We ran RPA+ on HSE06's orbitals on Cl migration by the interstitial mechanism in SiC (4H, charge -1) (remark: this method missed its lab check) and found that its E<sub>m</sub> in the (0 0 1) plane is 1.21 eV.

We ran r2SCAN on a learned potential's paths on vacancy-mediated vanadium self-diffusion in vanadium silicide V<sub>6</sub>Si<sub>5</sub> (#72) (path: the easiest) and found that its migration barrier is 2.42 eV.

We ran r2SCAN on a learned potential's paths on Zn migration by the vacancy mechanism in Rh2Zn5 (R-3m) (path: the easiest) and found that its migration barrier is 0.01 eV.

When V<sub>Hf</sub>-mediated In<sub>Hf</sub> diffusion in polar orthorhombic HfO<sub>2</sub> (q=-5) is calculated with DFT-r2SCAN (remark: The guest and the vacancy have formal charges of one sign, so they may repel, and be kept together only by the definition; The r2SCAN search in 96 sites also met a path whose top is at only about 2.2 eV), the E<sub>m</sub> in the (0 1 0) plane is 2.73 eV, the energy of the highest saddle point for an impurity jump is 2.58 eV and the upper-bound estimate of the three-dimensional migration energy barrier is 3.95 eV.

We ran DFT-r2SCAN on Li migration by the interstitial mechanism in Si2N2O (orthorhombic, charge +1) (remark: this method missed its lab check) and found that its barrier height for migration in the [0 0 1] direction is 0.15 eV.

When hydrogen hopping between interstitial positions in gallium phosphide GaP (q=+1) is calculated with CCSD(T) embedded in RPA+, the three-dimensional diffusion barrier is 0.82 eV.

We ran DFT-r2SCAN on Ta migration by the interstitial mechanism in SnO (P4/nmm) (tetragonal, charge +2, unpaired electrons: 1) (remark: r2SCAN's barrier changed by +0.33 eV from the smaller supercell to the larger, so it may not be converged in the cell's size; In r2SCAN a form with the displaced host atom further from the guest, or the host further rearranged, lies up to 0.5 eV below the lowest compact form) and found that its E<sub>m</sub> in the (0 0 1) plane is 1.92 eV.

When V<sub>C</sub>-mediated B<sub>C</sub> diffusion in diamond-cubic C (q=-2, unpaired electrons: 1) is calculated with RPA+ on HSE06's orbitals (remark: In earlier runs, with the minimum in another orientation, r2SCAN's value in the smaller cell differed from the larger cell's by 0.24 eV; The program warned of lost_moment; this method missed its lab check), the three-dimensional diffusion barrier is 3.57 eV.

We ran CCSD(T) embedded in RPA+ on iron hopping between interstitial positions in zircon-type HfSiO<sub>4</sub> (q=+3, unpaired electrons: 5) (remark: this method missed its lab check) and found that its barrier height for migration in the [0 0 1] direction is 0.45 eV.

We ran DFT-HSE06 on molybdenum hopping between interstitial positions in rutile SnO<sub>2</sub> (q=+3, unpaired electrons: 3) (remark: At the lowest form or the saddle a carrier is only weakly bound, and spreads over much of the supercell; If the spin changes on the way, to 1 unpaired electrons, the barrier in r2SCAN could be as low as 1.38 eV; If the spin changes on the way, to 1 unpaired electrons, the barrier in HSE06 could be as low as 1.51 eV; this method missed its lab check) and found that its barrier height for migration in the [1 0 0] direction is 1.81 eV.

We ran RPA+ on r2SCAN's orbitals on arsenic hopping between interstitial positions in indium phosphide InP (q=+1) (remark: The lowest form's or the saddle's largest moves, in the smaller cell and then in HSE06, add up to over 0.8 Å, so HSE06's value is less sure; r2SCAN's gap at that k-point is only 0.41 eV in one structure, and the RPA is unsure at small gaps) and found that its three-dimensional diffusion barrier is 0.61 eV.

We ran DFT-HSE06 on boron hopping between interstitial positions in magnesium oxide MgO (q=-1, unpaired electrons: 2) (remark: this method missed its lab check) and found that its three-dimensional diffusion barrier is 3.11 eV.